| crystal | symmetry | system | theory | remark | result |
|---|---|---|---|---|---|
| Nd2Si2O7 | C2/m | temperature: 300, mass of: Nd, mass: 88.9 | Boltzmann equation in the hybrid HSE06, with Nd's mass set to 88.9 | - | average κL at 300 K (HSE06 BTE, one element's mass modified) 6.35 W/mK; phonon thermal conductivity κph in the best heat-conducting direction at 300 K from HSE06 Boltzmann transport, with the mass of one atomic species altered 8.70 W/mK; phonon thermal conductivity κph in the lowest-κ direction at 300 K, from the Boltzmann equation with the HSE06 hybrid functional and a modified mass for one element 4.31 W/mK; lattice thermal conductivity anisotropy ratio κ_max/κ_min at 300 K (BTE, HSE06, one element's mass changed) 2.02; average isotopically pure lattice thermal conductivity at 300 K (BTE, HSE06, atomic mass of one element changed) 6.39 W/mK; mean frequency-normalised phonon broadening at 300 K from HSE06 Boltzmann transport with one element's atomic mass artificially changed 2.14 % |
| L12 PdCu3 | Pm-3m | at 1.5 GPa | LDA | - | lowest ω_opt(Γ) (< 0 if imaginary) 158.1 1/cm |
| film of cubic ZnGa2O4(100) on cubic CoAl2O4(100) | - | - | r2SCAN+rVV10 | - | minimum atom–atom distance between film and substrate 1.90 angstrom |
| HfMn2S4 | P4122 | V_{Mn}^{0}, 4c position, (x, y, z) = (0.25, 0.25, 0.38), manganese-rich environment | r2SCAN | - | formation energy before relaxation 3.02 eV; Δμ_tot 3 Bohr magnetons |
| Y4ZnAl12 | Im-3m | - | r2SCAN | - | nearest-neighbour Zn–Al distance 2.64 angstrom; nearest-neighbour spacing d(Al–Al) 2.75 angstrom; nearest-neighbour Y–Al distance 3.06 angstrom |
| C2H5Cd2N5O8S2 | P-1 | - | r2SCAN+rVV10 | - | 2p orbital population per N atom (occupied states) 3.9; band center ε_2p − E_VBM of occupied N states -5.80 eV; 1s orbital population per H atom (occupied states) 0.5; band center ε_1s − E_VBM of occupied H states -8.56 eV; 3p orbital population per S atom (occupied states) 1.2; band center ε_3p − E_VBM of occupied S states -7.65 eV |
| Ga2O5P | P-1 | - | r2SCAN | - | electron band mass 1.10 m0 |
| BaC4O4 | I4/mcm | at a temperature of 600 K | r2SCAN | - | size of cubic forces relative to harmonic forces in per cent for classical thermal motion 18 |
| InSiTe2S | C2 | - | HSE06+D3(BJ) | - | E_form -0.44 eV per atom |
| ordered In0.125Ga0.375Al0.5N | P3m1 | external pressure of 12 GPa | PBEsol | - | direction-averaged hole mass mh (harmonic mean) 0.808 m0 |
| RhPtGa4 | P4/mmm | - | r2SCAN | - | modulus of rigidity 23.0 GPa; E 65.4 GPa; Poisson's ratio σ 0.42; density 9.37 g/cm^3; bulk modulus of elasticity 134 GPa; AU 0.61 |
| NiF3 | R-3 | at a temperature of 600 K | r2SCAN+U | - | size of cubic forces relative to harmonic forces in per cent for classical thermal motion 24; % of heat-carrying phonon scattering from 4ph processes 12; tunnelling contribution as a percentage of thermal conductivity 8 |
| AlV2O4 | I41/amd | - | r2SCAN+U | - | max. AM spin splitting 0.32 eV; average altermagnetic spin splitting 0.068 eV |
| (11-20) CeCsS2 surface | R-3m | 4.2 Å thick | vdW-DF-cx+SOC | - | largest single-site spin moment (m_max) 0.897 Bohr magnetons; maximum magnitude of the site-projected orbital moment 0.742 Bohr magnetons |
| P4/nmm HfSiS(001) on P4/mmm MnPt(001) | - | - | r2SCAN+rVV10 | - | work of separation per unit area 1.66 J/m^2; minimum atom–atom distance between film and substrate 2.30 angstrom; contact potential difference V_CPD -0.35 eV |
| GaCl2I | C2/m | external pressure of 3 GPa | r2SCAN+D3(BJ) | - | lowest ω_opt(Γ) (< 0 if imaginary) 30.30 1/cm |
| (01-1) B-type Tb2Si2O7 surface | - | top layer 3 O, then O, from the bulk band edges | r2SCAN | 4f levels left out | surface ionization energy 7.64 eV |
| AuAg2 | I4/mmm | +3% (001) biaxial strain | SCAN | doubtful | ΔE vs. the undeformed cell 6.669 meV atom⁻¹ |
| ordered Ge0.4375Si0.5625 | Cm | V_{Si}^{0} (site 1 of 9), 48 atoms per supercell | DD-RSH-CAM | - | largest single-site spin moment (m_max) 0.162 Bohr magnetons |
| Sc2Rh5SiB2 | P4/mbm | - | r2SCAN | - | colour parameter L* 75; a* (CIELAB colour) -4; yellowness (b*) 4; CIE 1976 a,b chroma 6 |
| ZnPdScY | P4mm | - | r2SCAN | - | stiffness coefficient c11 131 GPa; stiffness coefficient c12 67.8 GPa; stiffness coefficient c13 64.0 GPa; stiffness coefficient c33 129 GPa; stiffness coefficient c44 35.6 GPa; stiffness coefficient c66 47.4 GPa |
| Be2CuF6 | C2/c | - | r2SCAN+U | - | Be quadrupolar coupling magnitude 0.205 MHz; highest-frequency Be NQR line 0.103 MHz |
| GdCo2CmO6 | Pmc21 | - | r2SCAN+U | - | total moment μ_tot 0.00 μB per formula unit |
| NiBiTlCl6 | P312 | - | r2SCAN+U+rVV10 shifted to the HSE06 gap | - | RI at 589 nm (polarization ⊥ c) 2.03; refractive index nc at 589 nm 2.00 |
| SrZrP2O8 | P-1 | Mn_{Zr} | r2SCAN with HSE06 band edges | further charges may be stable | acceptor level (0/-1) above Ev 2.63 eV; acceptor level (0/-1) below Ec 3.47 eV; double acceptor level (-1/-2) above Ev 3.61 eV; double acceptor level (-1/-2) below Ec 2.49 eV |
| SbSBr | C2/m | neutral Sb-on-S antisite, 36-atom cell | rVV10 | - | total spin magnetic moment of the cell 1 Bohr magnetons; largest single-site spin moment (m_max) 0.206 Bohr magnetons |
| Ru2Sb3Te | Pm | - | r2SCAN | - | density of electronic states at εF 0.19 per eV per atom |
| NiCo2Rb2S4 | Fmmm | Ni_{Co}^{0}, 36 atoms per supercell | r2SCAN+rVV10 | - | total spin magnetic moment of the cell 7 Bohr magnetons; largest single-site spin moment (m_max) 1.053 Bohr magnetons |
| LiBaMgGaGeN4 | P2/m | - | r2SCAN | - | density 5.20 g/cm^3; formation energy ΔEcp relative to the most competing phases 77 meV atom⁻¹; E_coh per atom 4.12 eV per atom |
| alpha-NdB3O6 | - | Co on Nd's site, in the growth that favours it most | r2SCAN with HSE06 band edges | further charges may be stable | defect formation energy of the +1 charge state for EF at the valence band edge 3.21 eV; defect formation energy of the 0 charge state for EF at the valence band edge 3.15 eV; defect formation energy of the -1 charge state for EF at the valence band edge 4.83 eV; defect formation energy of the -2 charge state for EF at the valence band edge 10.27 eV; defect formation energy of the -3 charge state for EF at the valence band edge 16.88 eV; defect formation energy of the -4 charge state for EF at the valence band edge 22.56 eV |
| ordered Sn0.8Ge0.2Te | I4 | shear strain of +2.25% between the [100] and [001] directions | PBEsol | - | lowest ω_opt(Γ) (< 0 if imaginary) 33.08 1/cm |
| film of fcc Pt(100) on orthorhombic Sb2Se3(100) | - | - | r2SCAN+rVV10 | this method failed a lab check: work of separation | work of separation per unit area 2.27 J/m^2 |